Crystal	Space group	Method	Result
dolomite CaMg(CO3)2	R-3	DFT (r2SCAN)	total spin moment 0.00 μB per formula unit
Mg$_2$MnRuN$_4$	P2$_1$/m, no. 11	DFT (r2SCAN)	net magnetic moment 0.00 μB per formula unit